DFT results

Nd3AlGe3 (space group Imm2, #44) was studied in phonons alone in r2SCAN, at 300 K, where its mean free path of electrons at 300 K in r2SCAN, with any correction for spin-orbit coupling equals 5.5 nm and its phonon-limited resistivity at 300 K in r2SCAN, with any correction for spin-orbit coupling equals 58.27 μΩ cm. Within the Boltzmann equation for a metal (on r2SCAN's electron-phonon coupling, with PBEsol's spin-orbit correction), SrSn4 (space group Cmcm) is found to have a mean free path of electrons at 300 K in r2SCAN, with any correction for spin-orbit coupling of 3.3 nm, a phonon-limited resistivity at 300 K in r2SCAN, with any correction for spin-orbit coupling of 52.37 μΩ cm, a resistivity at 300 K of a square wire 8 nm wide in r2SCAN, with any correction for spin-orbit coupling of 51.2 μΩ cm, a Drude lifetime of the electrons at 300 K of 3.77 fs, a ratio of the highest to the lowest resistivity by direction in r2SCAN, with any correction for spin-orbit coupling of 1.85 and a phonon-limited resistivity at 300 K along the best direction in r2SCAN, with any correction for spin-orbit coupling of 37.80 μΩ cm. TiTa2C2 (space group C2/c) was studied in the Boltzmann equation for a metal (on r2SCAN's electron-phonon coupling, with PBEsol's spin-orbit correction), where its mean free path of electrons at 300 K in r2SCAN, with any correction for spin-orbit coupling equals 3.5 nm, its phonon-limited resistivity at 300 K equals 51.16 μΩ cm, its resistivity at 300 K of a square wire 8 nm wide in r2SCAN, with any correction for spin-orbit coupling equals 63.7 μΩ cm, its Drude lifetime of the electrons at 300 K in r2SCAN, with any correction for spin-orbit coupling equals 8.6 fs, its ratio of the highest to the lowest resistivity by direction in r2SCAN, with any correction for spin-orbit coupling equals 2.93 and its phonon-limited resistivity at 300 K along the best direction in r2SCAN, with any correction for spin-orbit coupling equals 29.01 μΩ cm. PrCoBN (space group P4/nmm, #129) was studied in phonons alone in r2SCAN, at 300 K, where its mean free path of electrons at 300 K in r2SCAN, with any correction for spin-orbit coupling equals 10.3 nm and its phonon-limited resistivity at 300 K equals 32.55 μΩ cm.